[r2SCAN] Ga7Cu2Y3 (R-3m): Y 4d PDOS at E_F (states/eV/Y atom) = 0.65, Cu 3d PDOS at E_F (states/eV/Cu atom) = 0.057, Ga 4s PDOS at E_F (states/eV/Ga atom) = 0.023, Ga 4p PDOS at E_F (states/eV/Ga atom) = 0.16